Simulation summary

Task: estimate the r²SCAN+rVV10 result for monoclinic BiSb3Se6 (P21/m).
Answer: isochoric specific heat at 298 K 0.231 J/(g K)

Q: What does r2SCAN meta-GGA give for La2MnPt3Ge4 (P-4m2) (remark: metallic, and in good metals electrons carry most of the heat)?
A: The bulk over shear modulus is 2.68, the longitudinal sound speed is 4.22 km/s, the transverse sound speed is 2.10 km/s, the mean sound speed is 2.36 km/s, the Debye temperature is 261 K and the minimum lattice thermal conductivity is 0.65 W/(m K).

Task: estimate the r2SCAN meta-GGA result for rhombohedral NaLaZr2O6 (R3).
Answer: volume 13.6 Å³/atom

Q: What does r2SCAN meta-GGA give for orthorhombic ZrPd (Pmma)?
A: The colour CIELAB (L*) is 76, the colour CIELAB (a*) is 4, the colour CIELAB (b*) is 11 and the colour CIELAB (C*) is 11.

Q: What does r²SCAN+U give for orthorhombic Ni3OF5 (Pmn21)?
A: The mean Bader charge (Ni) is 1.52 e, the mean Bader charge (O) is -0.79 e and the mean Bader charge (F) is -0.75 e.

Q: What does r²SCAN+D3(BJ)-ATM+SOC give for rhombohedral CaMgSbI (R-3m)?
A: The calculated smallest direct gap is 2.428 eV.

Task: estimate the HSE06 hybrid DFT result for rhombohedral PTO (PbTiO3) (R3c).
Answer: onset of strong absorption (10 per μm) 4.210 eV, reflectance at 589 nm 20.46 %, refractive index at 589 nm 2.652, extinction coefficient at 589 nm 0.000, refractive index at 193 nm 2.374 and extinction coefficient at 193 nm 1.722
In experiments on PbTiO3 (tetragonal, P4mm), the refractive index is 2.75 (at 589 nm).

Q: What does revTPSS give for cubic aluminum phosphide?
A: The formation energy is -0.59 eV/atom.
In experiments on it, the formation enthalpy is -166.5 kJ/mol (single crystal, 298 K).

Q: What does r2SCAN meta-GGA give for Ba5Os3O15Cl (P63cm) (at 600 K)?
A: The frequency below which heat is carried in 100 nm grains (50%) is 31 cm-1 and the frequency below which heat is carried in 100 nm grains (90%) is 325 cm-1.

Task: estimate the r2SCAN meta-GGA result for tetragonal Sr2ZrIr4Ge3 (P-4m2).
Answer: states at the Fermi level per eV per atom of its element (Sr 4d) 0.43, states at the Fermi level per eV per atom of its element (Zr 4d) 0.70, states at the Fermi level per eV per atom of its element (Ir 5d) 0.39, states at the Fermi level per eV per atom of its element (Ge 4s) 0.049 and states at the Fermi level per eV per atom of its element (Ge 4p) 0.32

Q: What does r²SCAN+rVV10 give for monoclinic La2SnBr8 (C2/m)?
A: The calculated band gap is 2.68 eV.

Q: What does r2SCAN meta-GGA give for monoclinic CaAu2P (Cm)?
A: The permittivity at 633 nm (ε1) is 10 and the permittivity at 633 nm (ε2) is 3.9.

Task: estimate the r2SCAN meta-GGA result for hexagonal MoRu3 (0001) (P-6m2) (Ru-terminated, with Ru and Mo beneath).
Answer: work function 4.78 eV

Task: estimate the r²SCAN+rVV10 result for tetragonal C24H20AlCl4P (I-4).
Answer: electrons per atom (filled shells, Al 3p) 1.5, electrons per atom (filled shells, C 2p) 3.1, electrons per atom (filled shells, P 3p) 2.6, electrons per atom (filled shells, H 1s) 0.7, band centre from the valence band top (filled shells, H 1s) -4.90 eV and electrons per atom (filled shells, Cl 3p) 5.5

Task: estimate the r2SCAN meta-GGA result for Co–Fe–Nb amorphous alloy (60 at.% Co, 29 at.% Fe and 11 at.% Nb) (remark: a learned potential made the glass).
Answer: density 8.539 g/cm³, mean coordination 12.67, mean bond length 2.590 Å and formation energy 0.072 eV/atom

Q: What does r2SCAN meta-GGA give for hexagonal Y3Ir2In4 (P-6) (remark: metallic, and in good metals electrons carry most of the heat)?
A: The bulk over shear modulus is 2.25, the longitudinal sound speed is 4.06 km/s, the transverse sound speed is 2.15 km/s, the mean sound speed is 2.40 km/s, the Debye temperature is 253 K and the minimum lattice thermal conductivity is 0.58 W/(m K).

Task: estimate the rev-vdW-DF2 result for a sheet of TiOCl (Pmmn) (2 layers).
Answer: cleavage energy 0.24 J/m2

Q: What does r²SCAN+U give for bilayer manganite Ca2LaMn2O7?
A: The states at the Fermi level per eV per atom of its element (Ca 3d) is 0.005, the states at the Fermi level per eV per atom of its element (La 5d) is 0.003, the states at the Fermi level per eV per atom of its element (La 4f) is 0.001, the states at the Fermi level per eV per atom of its element (Mn 3d) is 0.22 and the states at the Fermi level per eV per atom of its element (O 2p) is 0.040.

Q: What does r2SCAN meta-GGA give for hexagonal Ca3Mg3InGa2 (P-62m)?
A: The plasma frequency is 3.91 eV, the rms Fermi velocity is 5.50 ×10⁵ m/s, the resistivity times mean free path is 19.5 ×10⁻¹⁶ Ω m², the lowest plasma frequency is 2.80 eV, the highest plasma frequency is 5.50 eV and the resistivity times mean free path along best axis is 11.1 ×10⁻¹⁶ Ω m².

Task: estimate the r²SCAN+SOC result for orthorhombic LaAgO3 (Pbcm) (remark: The undoped crystal's own electrons and holes change the coefficient by 10 μV/K or more up to 10¹⁸ per cm³ at 900 K, and the second set's often at heavier doping and lower temperature too. Those values hang on the gap, and on giving electrons and holes the same relaxation time. r2SCAN usually makes a gap too narrow).
Answer: undoped conductivity over relaxation time (900 K) 0.0012 ×10¹⁸ per Ω m s

Task: estimate the r²SCAN+rVV10 result for monoclinic ThTe2I2 (C2/m).
Answer: formation energy -1.17 eV/atom

Q: What does r2SCAN meta-GGA give for monoclinic AgCrTiS4 (P2/m)?
A: The field gradient Vzz (Ti) is -0.94 ×10²¹ V/m², the field gradient's asymmetry (Ti) is 0.25, the quadrupole coupling size (Ti) is 5.59 MHz and the highest NQR line (Ti) is 1.19 MHz.

Q: What does r²SCAN+U give for cubic Ba2NiRhO6 (111) (Fm-3m) (terminated by a half-occupied layer of Ni, with BaO3 beneath, from the bulk band edges)?
A: The surface electron affinity is 4.35 eV.

Q: What does r2SCAN meta-GGA give for hexagonal La7Y2 (P-62m)?
A: The net magnetic moment is 0.02 μB/atom.